When chalcopyrite magnesium germanium arsenide is calculated with r²SCAN (remark: signs depend on the cell's orientation), the Pockels coefficient (r63) is -4.40 pm/V and the Pockels coefficient (r41) is -4.11 pm/V.

When R-3m RbErO2(0001) on P63/mmc InSe(0001) is calculated with r²SCAN+rVV10, the work of separation is 0.296 J/m², the shortest distance across is 3.64 Å and the interface dipole is -2.65 eV.

When Ca$_5$Ge$_2$Te$_2$ (Cmce) is calculated with r²SCAN+rVV10, the bulk over shear modulus is 1.42, the longitudinal sound speed is 4.71 km/s, the transverse sound speed is 2.84 km/s, the mean sound speed is 3.14 km/s, the Debye temperature is 309 K and the minimum lattice thermal conductivity is 0.63 W/(m K).

We ran HSE06 on the (001) face of Tl$_2$CdGeSe$_4$ (I-42m) (16.7 Å film) and found that its surface ionization energy is 5.63 eV.

When YPdZnSi$_2$ (I-4m2) is calculated with r²SCAN, the field gradient Vzz (Y) is 1.49 ×10²¹ V/m², the field gradient's asymmetry (Y) is 0.00, the field gradient Vzz (Pd) is -4.28 ×10²¹ V/m², the field gradient's asymmetry (Pd) is 0.00, the quadrupole coupling size (Pd) is 68.4 MHz and the highest NQR line (Pd) is 20.5 MHz.

We ran PBEsol on SrSnSe$_2$ (R-3m) and found that its hole mass (harmonic mean over directions) is 0.300 m_e.

When Ti$_2$AuSn (I4/mmm) is calculated with r²SCAN, the bulk modulus is 130 GPa.

We ran HSE06 on Hg$_3$Te$_2$S (Cmc2$_1$) and found that its theoretical least direct gap is 0.13 eV and its theoretical band gap with spin-orbit coupling is 0.00 eV.

When K$_2$MnSb$_2$Se$_6$ (C2/m) is calculated with r²SCAN+rVV10, the magnetic moment is 0.31 μB per atom.

When NaLi2In6 (Immm) is calculated with r²SCAN, the reflectance (450 nm) is 70 %, the reflectance (550 nm) is 67 %, the reflectance (633 nm) is 62 % and the reflectance (650 nm) is 62 %.

When AuCu$_2$Ag (Pmmm) is calculated with HSE12s+SOC (remark: doubtful: the k-mesh, or the interpolation on it, may be too coarse), the density of states within about 0.2 eV of the Fermi level is 0.241 states/eV per atom and the mean Fermi velocity is 11.29 10⁵ m/s.

When Sc$_4$Ir$_3$Pd (P4/mmm) is calculated with r²SCAN, the width of hyperbolic range is 0.00 eV and the mean interband ε2 from 800 to 2500 nm is 42.

When La3Pt4 (R-3) is calculated with r²SCAN+D4, the formation energy is -1.22 eV per atom.

We ran rev-vdW-DF2 on Bi$_4$Te$_3$S$_3$ (Cm) and found that its hole mass (harmonic mean over directions) is 0.228 m_e.

When KNd(CO3)2 (Pmn21) is calculated with r²SCAN+rVV10, the volume is 13.2 Å³ per atom.

We ran r²SCAN+rVV10 on Fr$_4$O$_5$Te (I4) and found that its electrons per atom (filled shells, O 2p) is 5.2, its band centre from the valence band top (filled shells, O 2p) is -1.76 eV, its electrons per atom (filled shells, Te 5s) is 0.7, its band centre from the valence band top (filled shells, Te 5s) is -8.84 eV, its electrons per atom (filled shells, Te 5p) is 1.4 and its band centre from the valence band top (filled shells, Te 5p) is -4.36 eV.

When Na$_2$LiMn(CO$_3$)(PO$_4$) (P2$_1$/m) is calculated with r²SCAN+U, the energy above hull is 30 meV/atom and the density is 2.85 g/cm³.

We ran HSE06 on the (001) face of Ga$_4$SnSb$_2$Se (I-42m) (terminated by half a plane of Ga, with SnSe beneath, from the bulk band edges) and found that its surface electron affinity is 3.91 eV.

When RuRhPt (I4mm) is calculated with r²SCAN, the mean Bader basin volume (Ru) is 13.0 Å³, the mean Bader basin volume (Rh) is 13.6 Å³ and the mean Bader basin volume (Pt) is 15.8 Å³.

We ran r²SCAN+U on RbCdVF$_6$ (Imma) and found that its distance to the next valence band of its spin is 0.12 eV.

We ran r²SCAN+rVV10 on NaYSe$_2$ (R-3m) and found that its electron effective mass is 0.52 electron masses.

We ran time-dependent r²SCAN on Ti$_3$MoN$_4$ (Pm-3m) and found that its main peak of electron energy loss by TDDFT is 25.7 eV.

We ran r²SCAN on La$_4$Au$_3$Ge (Pmm2) and found that its formation energy is -0.89 eV per atom.

We ran r²SCAN on Ca$_3$(SeO$_4$)(TeO$_3$)$_2$ (P2$_1$) and found that its vibrational free energy (50 K) is 64 meV/atom, its vibrational free energy (100 K) is 61 meV/atom, its vibrational free energy (200 K) is 49 meV/atom, its vibrational free energy (298 K) is 29 meV/atom, its vibrational free energy (600 K) is -69 meV/atom and its vibrational free energy (1000 K) is -254 meV/atom.